Calculated properties

With r²SCAN, we obtain for ScTi6Mn8AlH2 (P4/mmm) a magnetic moment of 0.80 μB/atom.